TaCo₅ in No. 65 by PBEsol+DMFT → Sommerfeld coefficient γ 56.736 mJ/(mol K²)
MgNi(101̄0) surface in No. 194, 4.3 Å film by PBEsol+DMFT → Sommerfeld coefficient γ 5.024 mJ/(mol K²)